Computed values

With rigid-ion Morse (force field), we obtain for Ge1 O8 Si2 Sn1 in Cmm2 a cell volume V (24 atoms) of 227.3 Å³ and a volume per atom of 9.472 Å³. With r2SCAN+rVV10, we obtain for Gd1 Na1 Te2 in R-3m a cell volume V (hexagonal axes, Z = 3) of 379.4 Å³. Calculations on As1 S4 Sc1 in I-4 with PBEsol yield a cell volume V (Z = 2) of 280.5 Å³. With r2SCAN+rVV10, we obtain for Ca1 O5 V2 in Cmcm a cell volume V (32 atoms) of 455.0 Å³ and a volume per atom of 14.22 Å³.